DFT results

Q: What does DFT-r2SCAN give for HfB₂O₅ (space group Pmn2₁)?
A: The total spin moment is 0.00 μB/formula unit.